{"compound": "triclinic NaAlSiTeSe₂S", "space_group": "P1, #1", "method": "r2SCAN+rVV10", "unit cell volume [Å³]": 194.0, "number of formula units Z": 1}
{"compound": "cubic CsRbMnF₆", "space_group": "F4̄3m, #216", "method": "r2SCAN+U", "volume of the unit cell (36 atoms) [Å³]": 668.9}
{"compound": "hexagonal LaCu₃", "space_group": "P6₃/mmc, #194", "method": "DFT-HSE06", "volume of the conventional unit cell (Z = 2) [Å³]": 155.0}
{"compound": "rhombohedral RhPtO₂", "space_group": "R3̄m, #166", "method": "DFT-HSE06", "cell volume V (hexagonal axes) [Å³]": 140.7, "number of atoms in the cell": 12}